## BaGe2Ni3 in C2/m
r2SCAN results
free-carrier plasma energy without interband screening: 2.86 eV
minimum unscreened plasma energy over polarizations: 1.85 eV
energy of the lowest plasmon mode: 12.51 eV
localised surface plasmon Q factor (−ε_1/ε_2) for 633 nm light: 0.30
solar absorptance α_s (opaque): 42 %
light transmittance τ_v of a 10 nm layer: 39 %

## Ag2PdZn3 in Cmmm
r2SCAN results
free-carrier plasma energy without interband screening: 8.66 eV
minimum unscreened plasma energy over polarizations: 8.53 eV
localised surface plasmon Q factor (−ε_1/ε_2) for 633 nm light: 7.9
solar absorptance α_s (opaque): 15 %
light transmittance τ_v of a 10 nm layer: 63 %
energy width ΔE of the hyperbolic window: 0.00 eV

## MgSn2Sb2 in Cmc21
r2SCAN+rVV10 results
free-carrier plasma energy without interband screening: 2.89 eV
minimum unscreened plasma energy over polarizations: 1.79 eV
energy of the lowest plasmon mode: 13.93 eV
localised surface plasmon Q factor (−ε_1/ε_2) for 633 nm light: 0.08
solar absorptance α_s (opaque): 33 %
light transmittance τ_v of a 10 nm layer: 11 %

## Fe3Nb2V in P6_3/mmc
r2SCAN results
free-carrier plasma energy without interband screening: 2.14 eV
minimum unscreened plasma energy over polarizations: 1.66 eV
energy of the lowest plasmon mode: 9.71 eV
localised surface plasmon Q factor (−ε_1/ε_2) for 633 nm light: 0.08
solar absorptance α_s (opaque): 36 %
light transmittance τ_v of a 10 nm layer: 15 %

## AlInMgZr in Pmmm
r2SCAN results
free-carrier plasma energy without interband screening: 4.85 eV
minimum unscreened plasma energy over polarizations: 4.46 eV
energy of the lowest plasmon mode: 14.03 eV
solar absorptance α_s (opaque): 46 %
light transmittance τ_v of a 10 nm layer: 21 %
energy width ΔE of the hyperbolic window: 0.00 eV

## Ba5I4Pb in I4/m
r2SCAN+rVV10 results
free-carrier plasma energy without interband screening: 2.77 eV
minimum unscreened plasma energy over polarizations: 2.59 eV
energy of the lowest plasmon mode: 10.01 eV
solar absorptance α_s (opaque): 68 %
light transmittance τ_v of a 10 nm layer: 64 %
energy width ΔE of the hyperbolic window: 0.00 eV

## AlCu4GaLa2 in P-3m1
r2SCAN results
free-carrier plasma energy without interband screening: 4.27 eV
minimum unscreened plasma energy over polarizations: 3.16 eV
energy of the lowest plasmon mode: 12.43 eV
localised surface plasmon Q factor (−ε_1/ε_2) for 633 nm light: 0.53
solar absorptance α_s (opaque): 37 %
light transmittance τ_v of a 10 nm layer: 35 %

## AgGa4Mg3 in Immm
r2SCAN results
free-carrier plasma energy without interband screening: 7.39 eV
minimum unscreened plasma energy over polarizations: 5.10 eV
energy of the lowest plasmon mode: 12.45 eV
localised surface plasmon Q factor (−ε_1/ε_2) for 633 nm light: 0.79
solar absorptance α_s (opaque): 20 %
light transmittance τ_v of a 10 nm layer: 16 %

## ScSiW in Pnma
r2SCAN results
free-carrier plasma energy without interband screening: 3.14 eV
minimum unscreened plasma energy over polarizations: 2.50 eV
energy of the lowest plasmon mode: 18.71 eV
solar absorptance α_s (opaque): 49 %
light transmittance τ_v of a 10 nm layer: 23 %
energy width ΔE of the hyperbolic window: 0.00 eV

## AgAuCu2Pd in C2/m
r2SCAN results
free-carrier plasma energy without interband screening: 6.79 eV
minimum unscreened plasma energy over polarizations: 6.27 eV
localised surface plasmon Q factor (−ε_1/ε_2) for 633 nm light: 0.68
solar absorptance α_s (opaque): 29 %
light transmittance τ_v of a 10 nm layer: 33 %
energy width ΔE of the hyperbolic window: 0.00 eV

## Sc4In3Ge in Pmm2
r2SCAN results
free-carrier plasma energy without interband screening: 3.14 eV
minimum unscreened plasma energy over polarizations: 2.47 eV
energy of the lowest plasmon mode: 13.17 eV
solar absorptance α_s (opaque): 50 %
light transmittance τ_v of a 10 nm layer: 31 %
energy width ΔE of the hyperbolic window: 0.00 eV

## Ge4PtRh2 in C2/m
r2SCAN results
free-carrier plasma energy without interband screening: 4.24 eV
minimum unscreened plasma energy over polarizations: 3.02 eV
energy of the lowest plasmon mode: 19.73 eV
solar absorptance α_s (opaque): 47 %
light transmittance τ_v of a 10 nm layer: 24 %
energy width ΔE of the hyperbolic window: 0.00 eV